DFT results

AMSET without the carriers' screening of phonons (r2SCAN's bands fitted to HSE06's, with spin-orbit coupling) predicts that Pb2SnGeTe4 (Cm) (temperature: 600, bands: hse06, carriers: electrons, doping: 19) has a S (AMSET, ne = 10¹⁹ cm⁻³, T = 600 K) of -251 μV K⁻¹.

SOGGA11 predicts that Cr7Si (I4/mmm) has a computed band gap of 0.00 eV.